compound, symmetry, method, result
Hf3TiN4, "Pm-3m, No. 221", MACE-MPA-0 (machine-learned potential), volume of the conventional unit cell (8 atoms) 89.92 Å³; volume per atom 11.24 Å³
Cu2Zn(PO4)(OH)3·2H2O, P21/c, r²SCAN, volume of the conventional unit cell 724.0 Å³; number of formula units Z 4
InGa6N4Sb3, "Cm, No. 8", PET-OMat-S (machine-learned potential), volume of the conventional unit cell (Z = 2) 532.1 Å³; volume per atom 19.00 Å³
LiTaO3 (lithium metatantalate), "Cmmm, No. 65", GGA-PBEsol, volume of the conventional unit cell 255.1 Å³; number of atoms in the cell 20
PdPt3Si8, "C2/m, No. 12", HSE, volume of the conventional unit cell 377.5 Å³; number of formula units Z 2
Pt5In, "P-62m, No. 189", LDA, volume of the conventional unit cell 92.43 Å³; number of atoms in the cell 6; volume per atom 15.40 Å³
wurtzite aluminium phosphide, -, PET-OMAD-S (machine-learned potential), volume of the conventional unit cell 81.92 Å³; number of atoms in the cell 4; volume per atom 20.48 Å³
Sc4TaN4, "P3m1, No. 156", r²SCAN, volume of the conventional unit cell (9 atoms) 110.7 Å³; volume per atom 12.30 Å³
α-NiS, P63/mmc, MS2, volume of the conventional unit cell (4 atoms) 56.08 Å³
NaGe3P3, Pmc21, rVV10, volume of the conventional unit cell 323.3 Å³; number of atoms in the cell 14
C4H10DyN3O12, "P-1, No. 2", r2SCAN+rVV10, volume of the conventional unit cell 564.0 Å³; number of atoms in the cell 60; volume per atom 9.400 Å³
In3SiCN3, Pm, r²SCAN, volume of the conventional unit cell 111.7 Å³; number of formula units Z 1